First-principles data

[r2SCAN] Ca2LaNi2 (C2/c): interband part of Im ε(ω) at a photon energy of 3 eV = 10, interband part of Im ε(ω) at a photon energy of 5 eV = 3.3